## W3Mo2Si10 in Fmmm
MACE-MPA-0 (machine-learned potential) results
volume of the unit cell: 811.7 Å³
number of formula units Z: 4